First-principles data

C3H3ClN2O3 (P21/m) was studied in rVV10, where its volume of the conventional unit cell equals 268.6 Å³, its number of formula units Z equals 2 and its volume per atom equals 11.19 Å³.